At the r²SCAN level, Mg₃HgO₄ [Pmn2₁] shows a Mg RMS displacement per axis at 0 K of 0.051 Å, a Hg RMS displacement per axis at 0 K of 0.038 Å and an O RMS displacement per axis at 0 K of 0.056 Å.
According to r²SCAN, Sc₄S₃ [Cmmm] has a Sc RMS displacement per axis at 0 K of 0.048 Å and a S RMS displacement per axis at 0 K of 0.047 Å.